## Ti2Co2Ag (P4/mbm)
r²SCAN results
R at λ = 450 nm: 54 %
R at λ = 550 nm: 54 %
R at λ = 633 nm: 51 %
R at λ = 650 nm: 52 %